First-principles data

Formula, Space group, Method, Result
trigonal BaScOsO₆, P312, r2SCAN meta-GGA, energy above the hull (EAH) 53 meV per atom; cohesive energy of the solid 5.80 eV/atom; Fermi-level density of states 0.34 per eV per atom; γ_bare 7.11 mJ/(mol K²); density 5.58 g/cc; energy of formation including the spin-orbit interaction -2.338 eV/atom
orthorhombic SrLa₃Ru, Cmmm, r2SCAN meta-GGA, energy above the hull (EAH) 55 meV per atom; cohesive energy of the solid 4.14 eV/atom; Fermi-level density of states 1.02 per eV per atom; γ_bare 11.95 mJ/(mol K²); density 5.29 g/cc
trigonal ordered MoTe₀.₅Se₁.₅, P3m1, r²SCAN+rVV10, phonon entropy at 50 K 7.5 J/(mol K); phonon entropy at 100 K 27.6 J/(mol K); phonon entropy at 200 K 64.8 J/(mol K); phonon entropy at 298 K 91.2 J/(mol K); phonon entropy at 600 K 141.3 J/(mol K); phonon entropy at 1000 K 179.1 J/(mol K)
orthorhombic Zn₂InPN₄, Pmn2₁, r2SCAN meta-GGA, phonon entropy at 50 K 8.0 J/(mol K); phonon entropy at 100 K 33.6 J/(mol K); phonon entropy at 200 K 88.8 J/(mol K); phonon entropy at 298 K 136.8 J/(mol K); phonon entropy at 600 K 248.8 J/(mol K); phonon entropy at 1000 K 344.0 J/(mol K)
hexagonal Zr₂Nb₂C₃As, P6₃/mmc, "r²SCAN, harmonic, at constant volume", "constant-volume heat capacity at 298 K (r2SCAN, harmonic approximation) 160.8 J/(mol K)"
hexagonal Hf₄ZnC₂Bi, P6̄m2, r2SCAN meta-GGA, energy above the hull (EAH) 74 meV per atom; cohesive energy of the solid 6.18 eV/atom; Fermi-level density of states 0.44 per eV per atom; γ_bare 8.40 mJ/(mol K²); density 12.22 g/cc; energy of formation including the spin-orbit interaction -0.618 eV/atom
orthorhombic N₄I, Pna2₁, r²SCAN+rVV10, energy above the hull (EAH) 31 meV per atom; cohesive energy of the solid 4.13 eV/atom; Fermi-level density of states 0.05 per eV per atom; γ_bare 0.55 mJ/(mol K²); density 2.32 g/cc; energy of formation including the spin-orbit interaction -0.007 eV/atom
Sr2Pt5Si4, Fmmm, r2SCAN meta-GGA, energy above the hull (EAH) 99 meV per atom; cohesive energy of the solid 5.49 eV/atom; Fermi-level density of states 0.44 per eV per atom; γ_bare 11.4 mJ/(mol K²); density 10.05 g/cc; energy of formation including the spin-orbit interaction -0.859 eV/atom